Simulation summary

Q: What does r2SCAN+rVV10 with HSE06 band edges give for Si(i) in GeS3Si (No. 14)?
A: The unpaired electron number in the q = +3 state is 1, the unpaired electron number in the q = +2 state is 0.00, the unpaired electron number in the q = 0 state is 0.00, the unpaired electron number in the q = -1 state is 1 and the unpaired electron number in the q = -2 state is 0.00.

Q: What does r2SCAN with HSE06 band edges give for Pd(i) in palladium sulfate (PdSO4) (No. 15)?
A: The unpaired electron number in the q = +1 state is 1.

Q: What does r2SCAN with HSE06 band edges give for Sb(Te) in MgO5Te2 (No. 60) (remark: further charges may be stable)?
A: The unpaired electron number in the q = 0 state is 1 and the unpaired electron number in the q = -1 state is 0.00.

Q: What does r2SCAN with HSE06 band edges give for Li(Ca) in Ca3S2Se (No. 164) (crystallographic site 2d, x/a = 1/3, y/b = 2/3, z/c = 0.33) (remark: further charges may be stable)?
A: The unpaired electron number in the q = 0 state is 1 and the unpaired electron number in the q = -1 state is 0.00.

Task: estimate the r2SCAN with HSE06 band edges result for Mg(Ga) in zinc thiogallate (ZnGa2S4) (No. 111) (remark: further charges may be stable).
Answer: unpaired electron number in the q = 0 state 1 and unpaired electron number in the q = -1 state 0.00

Task: estimate the r2SCAN+rVV10 with HSE06 band edges result for Sb(Te) in barium ditelluride (BaTe2) (No. 140).
Answer: unpaired electron number in the q = 0 state 1 and unpaired electron number in the q = -1 state 0.00

Q: What does r2SCAN+rVV10 with HSE06 band edges give for H(i) in BaCuSeTe2Y (No. 63)?
A: The unpaired electron number in the q = +1 state is 0.00, the unpaired electron number in the q = 0 state is 1 and the unpaired electron number in the q = -1 state is 0.00.

Task: estimate the r2SCAN with HSE06 band edges result for Mg(i) in beta-magnesium molybdate (remark: further charges may be stable).
Answer: unpaired electron number in the q = +2 state 0.00 and unpaired electron number in the q = +1 state 1